{"compound": "Pd2ScZr", "space_group": "P4/mmm", "method": "r²SCAN", "Fermi-level DOS projected onto Sc 3d orbitals (per eV per Sc atom)": 0.83, "Fermi-level DOS projected onto Zr 4d orbitals (per eV per Zr atom)": 1.45, "Fermi-level DOS projected onto Pd 4d orbitals (per eV per Pd atom)": 0.27}
{"compound": "La3Au4Ga4", "space_group": "Immm", "method": "r²SCAN", "Fermi-level DOS projected onto La 5d orbitals (per eV per La atom)": 0.91, "Fermi-level DOS projected onto La 4f orbitals (per eV per La atom)": 0.13, "Fermi-level DOS projected onto Au 5d orbitals (per eV per Au atom)": 0.10, "Fermi-level DOS projected onto Ga 4s orbitals (per eV per Ga atom)": 0.032, "Fermi-level DOS projected onto Ga 4p orbitals (per eV per Ga atom)": 0.63}
{"compound": "Au2La2SiSn", "space_group": "P3m1", "method": "r²SCAN", "Fermi-level DOS projected onto La 5d orbitals (per eV per La atom)": 0.62, "Fermi-level DOS projected onto La 4f orbitals (per eV per La atom)": 0.046, "Fermi-level DOS projected onto Au 5d orbitals (per eV per Au atom)": 0.039, "Fermi-level DOS projected onto Sn 5s orbitals (per eV per Sn atom)": 0.007, "Fermi-level DOS projected onto Sn 5p orbitals (per eV per Sn atom)": 0.15, "Fermi-level DOS projected onto Si 3p orbitals (per eV per Si atom)": 0.16}
{"compound": "Al9CaMn", "space_group": "P6_3/mmc", "method": "r²SCAN", "Fermi-level DOS projected onto Ca 3d orbitals (per eV per Ca atom)": 0.16, "Fermi-level DOS projected onto Mn 3d orbitals (per eV per Mn atom)": 0.83, "Fermi-level DOS projected onto Al 3p orbitals (per eV per Al atom)": 0.26}
{"compound": "CoNiScZn", "space_group": "F-43m", "method": "r²SCAN", "Fermi-level DOS projected onto Sc 3d orbitals (per eV per Sc atom)": 0.34, "Fermi-level DOS projected onto Co 3d orbitals (per eV per Co atom)": 0.25, "Fermi-level DOS projected onto Ni 3d orbitals (per eV per Ni atom)": 0.20, "Fermi-level DOS projected onto Zn 3d orbitals (per eV per Zn atom)": 0.009}
{"compound": "ScZr4", "space_group": "Imma", "method": "r²SCAN", "Fermi-level DOS projected onto Sc 3d orbitals (per eV per Sc atom)": 0.54, "Fermi-level DOS projected onto Zr 4d orbitals (per eV per Zr atom)": 0.81}
{"compound": "In9Ni2", "space_group": "P2/m", "method": "r²SCAN", "Fermi-level DOS projected onto Ni 3d orbitals (per eV per Ni atom)": 0.43, "Fermi-level DOS projected onto In 5s orbitals (per eV per In atom)": 0.074, "Fermi-level DOS projected onto In 5p orbitals (per eV per In atom)": 0.31}
{"compound": "CaPd7Te2", "space_group": "I4/mmm", "method": "r²SCAN", "Fermi-level DOS projected onto Ca 3d orbitals (per eV per Ca atom)": 0.16, "Fermi-level DOS projected onto Pd 4d orbitals (per eV per Pd atom)": 0.34, "Fermi-level DOS projected onto Te 5s orbitals (per eV per Te atom)": 0.047, "Fermi-level DOS projected onto Te 5p orbitals (per eV per Te atom)": 0.65}
{"compound": "Au6RhZn12", "space_group": "R-3m", "method": "r²SCAN", "Fermi-level DOS projected onto Rh 4d orbitals (per eV per Rh atom)": 0.30, "Fermi-level DOS projected onto Au 5d orbitals (per eV per Au atom)": 0.041, "Fermi-level DOS projected onto Zn 3d orbitals (per eV per Zn atom)": 0.004}
{"compound": "AlCo2Tb2", "space_group": "Immm", "method": "r²SCAN", "Fermi-level DOS projected onto Tb 5d orbitals (per eV per Tb atom)": 0.56, "Fermi-level DOS projected onto Co 3d orbitals (per eV per Co atom)": 0.73, "Fermi-level DOS projected onto Al 3p orbitals (per eV per Al atom)": 0.57}
{"compound": "SSc3Se2", "space_group": "Immm", "method": "r²SCAN", "Fermi-level DOS projected onto Sc 3d orbitals (per eV per Sc atom)": 0.86, "Fermi-level DOS projected onto Se 4p orbitals (per eV per Se atom)": 0.063, "Fermi-level DOS projected onto S 3p orbitals (per eV per S atom)": 0.036}
{"compound": "YScZnGa", "space_group": "F-43m", "method": "r²SCAN", "Fermi-level DOS projected onto Y 4d orbitals (per eV per Y atom)": 0.92, "Fermi-level DOS projected onto Sc 3d orbitals (per eV per Sc atom)": 1.18, "Fermi-level DOS projected onto Zn 3d orbitals (per eV per Zn atom)": 0.015, "Fermi-level DOS projected onto Ga 4s orbitals (per eV per Ga atom)": 0.028, "Fermi-level DOS projected onto Ga 4p orbitals (per eV per Ga atom)": 0.082}
{"compound": "Hf3Pt2AuZn3", "space_group": "P-62m", "method": "r²SCAN", "Fermi-level DOS projected onto Hf 5d orbitals (per eV per Hf atom)": 0.95, "Fermi-level DOS projected onto Pt 5d orbitals (per eV per Pt atom)": 0.18, "Fermi-level DOS projected onto Au 5d orbitals (per eV per Au atom)": 0.080, "Fermi-level DOS projected onto Zn 3d orbitals (per eV per Zn atom)": 0.010}
{"compound": "Se3SiTe3Y8", "space_group": "R-3m", "method": "r²SCAN+rVV10", "Fermi-level DOS projected onto Y 4d orbitals (per eV per Y atom)": 0.73, "Fermi-level DOS projected onto Si 3p orbitals (per eV per Si atom)": 0.058, "Fermi-level DOS projected onto Te 5s orbitals (per eV per Te atom)": 0.005, "Fermi-level DOS projected onto Te 5p orbitals (per eV per Te atom)": 0.083, "Fermi-level DOS projected onto Se 4p orbitals (per eV per Se atom)": 0.055}
{"compound": "MgPd9Ta2", "space_group": "P4/mmm", "method": "r²SCAN", "Fermi-level DOS projected onto Ta 5d orbitals (per eV per Ta atom)": 0.57, "Fermi-level DOS projected onto Pd 4d orbitals (per eV per Pd atom)": 0.066}
{"compound": "S2Se2V5", "space_group": "C2/m", "method": "r²SCAN", "Fermi-level DOS projected onto V 3d orbitals (per eV per V atom)": 0.10, "Fermi-level DOS projected onto Se 4p orbitals (per eV per Se atom)": 0.005, "Fermi-level DOS projected onto S 3p orbitals (per eV per S atom)": 0.006}
{"compound": "Ba3Ga2Pt", "space_group": "C2/c", "method": "r²SCAN", "Fermi-level DOS projected onto Ba 5d orbitals (per eV per Ba atom)": 0.46, "Fermi-level DOS projected onto Pt 5d orbitals (per eV per Pt atom)": 0.16, "Fermi-level DOS projected onto Ga 4s orbitals (per eV per Ga atom)": 0.016, "Fermi-level DOS projected onto Ga 4p orbitals (per eV per Ga atom)": 0.40}
{"compound": "As3GeP2Zr6", "space_group": "C2/m", "method": "r²SCAN", "Fermi-level DOS projected onto Zr 4d orbitals (per eV per Zr atom)": 0.66, "Fermi-level DOS projected onto Ge 4s orbitals (per eV per Ge atom)": 0.006, "Fermi-level DOS projected onto Ge 4p orbitals (per eV per Ge atom)": 0.10, "Fermi-level DOS projected onto As 4s orbitals (per eV per As atom)": 0.007, "Fermi-level DOS projected onto As 4p orbitals (per eV per As atom)": 0.11, "Fermi-level DOS projected onto P 3p orbitals (per eV per P atom)": 0.066}
{"compound": "Ni2PrSn2", "space_group": "I4/mmm", "method": "r²SCAN", "Fermi-level DOS projected onto Pr 5d orbitals (per eV per Pr atom)": 0.88, "Fermi-level DOS projected onto Ni 3d orbitals (per eV per Ni atom)": 0.78, "Fermi-level DOS projected onto Sn 5s orbitals (per eV per Sn atom)": 0.045, "Fermi-level DOS projected onto Sn 5p orbitals (per eV per Sn atom)": 0.35}
{"compound": "AgNi2Sc6", "space_group": "Immm", "method": "r²SCAN", "Fermi-level DOS projected onto Sc 3d orbitals (per eV per Sc atom)": 1.16, "Fermi-level DOS projected onto Ni 3d orbitals (per eV per Ni atom)": 0.27, "Fermi-level DOS projected onto Ag 4d orbitals (per eV per Ag atom)": 0.065}
{"compound": "BPdPt4", "space_group": "C2/c", "method": "r²SCAN", "Fermi-level DOS projected onto Pd 4d orbitals (per eV per Pd atom)": 0.79, "Fermi-level DOS projected onto Pt 5d orbitals (per eV per Pt atom)": 0.66, "Fermi-level DOS projected onto B 2p orbitals (per eV per B atom)": 0.12}
{"compound": "AlGe4Ni2Sc4", "space_group": "C2/m", "method": "r²SCAN", "Fermi-level DOS projected onto Sc 3d orbitals (per eV per Sc atom)": 0.41, "Fermi-level DOS projected onto Ni 3d orbitals (per eV per Ni atom)": 0.46, "Fermi-level DOS projected onto Al 3p orbitals (per eV per Al atom)": 0.11, "Fermi-level DOS projected onto Ge 4s orbitals (per eV per Ge atom)": 0.007, "Fermi-level DOS projected onto Ge 4p orbitals (per eV per Ge atom)": 0.18}
{"compound": "CuIr2Zn8", "space_group": "Immm", "method": "r²SCAN", "Fermi-level DOS projected onto Ir 5d orbitals (per eV per Ir atom)": 0.47, "Fermi-level DOS projected onto Cu 3d orbitals (per eV per Cu atom)": 0.088, "Fermi-level DOS projected onto Zn 3d orbitals (per eV per Zn atom)": 0.010}
{"compound": "Ge2La3", "space_group": "P4/mbm", "method": "r²SCAN", "Fermi-level DOS projected onto La 4f orbitals (per eV per La atom)": 0.058, "Fermi-level DOS projected onto Ge 4s orbitals (per eV per Ge atom)": 0.010, "Fermi-level DOS projected onto Ge 4p orbitals (per eV per Ge atom)": 0.17}